Computed values

Formula & Symmetry & Case & Functional & Result & experimental value \\
\hline
B₂Al₂P₃Sb & R3m & - & hybrid DFT (HSE06) & min. optical phonon freq. at Γ (imag. as negative) 34.87 cm^-1 & - \\
SrBi₂O₄ & R3̄m & [112̄0] axis strained uniaxially by +4.5% & CHGNet 0.3.0+D3(BJ) (machine-learned potential) & min. optical phonon freq. at Γ (imag. as negative) 40.98 cm^-1 & - \\
CuSiAsSe & R3m & - & DFT (PBEsol) & min. optical phonon freq. at Γ (imag. as negative) 59.36 cm^-1 & - \\
NbMn₄Mg & F4̄3m & - & MACE-MPA-0 (machine-learned potential) & min. optical phonon freq. at Γ (imag. as negative) 80.09 cm^-1 & - \\
Ga₅AlN₆ & C222 & - & DFT (r2SCAN) & min. optical phonon freq. at Γ (imag. as negative) 177.3 cm^-1; direction-averaged lattice contribution to the thermal conductivity at 300 K 113.8 W/m-K; directionally averaged lattice thermal conductivity at 300 K without isotope scattering 124.7 W/m-K & - \\
Ag2TlPBr6 & R-3 & - & DFT (PBEsol) & min. optical phonon freq. at Γ (imag. as negative) 23.62 cm^-1; ⟨ε_∞⟩ 5.747; n_avg (long-wavelength limit, mean over directions) 2.397 & - \\
Si₃Ge₂Sn & Imm2 & - & DFT (PBEsol) & min. optical phonon freq. at Γ (imag. as negative) 68.41 cm^-1 & - \\
SrWS₄ & I4₁/a & - & DFT (PBEsol) & min. optical phonon freq. at Γ (imag. as negative) 20.57 cm^-1 & - \\
AgH₄MoNSe₄ & I4̄ & - & r2SCAN+D3(BJ) & min. optical phonon freq. at Γ (imag. as negative) -168.8 cm^-1 & - \\
Ti₄In₃ & P6/mmm & - & PET-MAD-S 1.6 (machine-learned potential) & min. optical phonon freq. at Γ (imag. as negative) 85.30 cm^-1 & - \\
Zr₂V₂W₃ & R3̄m & - & SevenNet-0 (machine-learned potential) & min. optical phonon freq. at Γ (imag. as negative) 64.47 cm^-1 & - \\
PbSnSe2 & P4/mmm & +1.6% biaxial strain in the (001) plane, other dimensions held & DFT (PBEsol) & min. optical phonon freq. at Γ (imag. as negative) -50.78 cm^-1 & - \\
Co₃Al₂Ge₂ & Immm & - & DFT (r2SCAN) & min. optical phonon freq. at Γ (imag. as negative) 113.1 cm^-1 & - \\
ZrW & Fd-3m & - & hybrid DFT (HSE06) & min. optical phonon freq. at Γ (imag. as negative) 124.4 cm^-1 & - \\
MoAl₄ & I4/m & - & MACE-MPA-0 (machine-learned potential) & min. optical phonon freq. at Γ (imag. as negative) 181.8 cm^-1 & - \\
Ti₆Ga₂P & P6̄2m & - & PET-OMat-S (machine-learned potential) & min. optical phonon freq. at Γ (imag. as negative) 129.5 cm^-1 & - \\
Cs4Mg2Cd2As3P & Fmm2 & - & PET-MAD-S 1.6 (machine-learned potential) & min. optical phonon freq. at Γ (imag. as negative) 55.82 cm^-1 & - \\
wurtzite indium nitride & - & [112̄0] axis strained uniaxially by -0.8% & DFT (r2SCAN) & min. optical phonon freq. at Γ (imag. as negative) 85.85 cm^-1 & - \\
TaPdGe & P-6m2 & - & DFT (PBEsol) & min. optical phonon freq. at Γ (imag. as negative) 81.06 cm^-1; basal-plane resistivity due to electron-phonon scattering at 300 K 48.47 μΩ-cm; phonon-limited electrical resistivity ρ_c at 300 K 47.02 μΩ-cm; EPC constant λ 0.723; electron mean free path (EMFP) at 300 K 2.898 nm & - \\
ordered Mg₀.₈Zn₀.₂Se & R3m & - & DFT (r2SCAN) & min. optical phonon freq. at Γ (imag. as negative) 34.20 cm^-1 & - \\
CaPdTe & P6̄m2 & - & rev-vdW-DF2 & min. optical phonon freq. at Γ (imag. as negative) 22.13 cm^-1 & - \\
Ti₂Cr₂C₃ & C2/m & - & hybrid DFT (HSE06) & min. optical phonon freq. at Γ (imag. as negative) 192.1 cm^-1 & - \\
ZnLa₂VO₆ & R3̄ & - & DFT (r2SCAN) & min. optical phonon freq. at Γ (imag. as negative) 35.50 cm^-1 & - \\
HfScAu₈Zn₂ & P1̄ & pressure: 3 GPa & MACE-MPA-0 (machine-learned potential) & min. optical phonon freq. at Γ (imag. as negative) 42.30 cm^-1 & - \\
Tl₂Ga₂Se₃Te & R3m & (0001)-plane biaxial strain: +2.4%, cell clamped out of plane & r2SCAN+D3(BJ) & min. optical phonon freq. at Γ (imag. as negative) 14.93 cm^-1 & - \\
YNiCuZn & R3m & - & HISS & min. optical phonon freq. at Γ (imag. as negative) 104.1 cm^-1 & - \\
CrSn₂O₆ & P4₂/mnm & - & PET-OMat-S (machine-learned potential) & min. optical phonon freq. at Γ (imag. as negative) 83.05 cm^-1 & - \\
GeSi₂ & I4₁/amd & [100] axis strained uniaxially by +2% & DFT (PBEsol) & min. optical phonon freq. at Γ (imag. as negative) 96.42 cm^-1; direction-averaged lattice contribution to the thermal conductivity at 300 K 54.46 W/m-K; lattice thermal conductivity κ_⊥ (normal to c) at 300 K 62.15 W/m-K; directionally averaged lattice thermal conductivity at 300 K without isotope scattering 62.42 W/m-K & - \\
Hf₅Cd & P4/mmm & [100] axis strained uniaxially by +2% & DFT (r2SCAN) & min. optical phonon freq. at Γ (imag. as negative) 55.57 cm^-1 & - \\
PbSn₂ZnTe₄ & C2/m & at the lattice parameters of CdSn₂ZnTe₄ & DFT (r2SCAN) & min. optical phonon freq. at Γ (imag. as negative) 35.42 cm^-1 & - \\
PtTiNb2S8 & P3m1 & - & r2SCAN+D3(BJ) & min. optical phonon freq. at Γ (imag. as negative) 21.89 cm^-1 & - \\
ordered Ge₀.₂₅Si₀.₇₅ & R3m & - & DFT (r2SCAN) & min. optical phonon freq. at Γ (imag. as negative) 101.3 cm^-1; direction-averaged lattice contribution to the thermal conductivity at 300 K 79.84 W/m-K; lattice thermal conductivity κ_⊥ (normal to c) at 300 K 86.06 W/m-K; κ_L,c(300 K) 67.40 W/m-K; directionally averaged lattice thermal conductivity at 300 K without isotope scattering 90.91 W/m-K & Ge0.25Si0.75 (alloy, amorphous): thermal conductivity 0.76 W/(m K) (298 K, sputtered film, out-of-plane) \\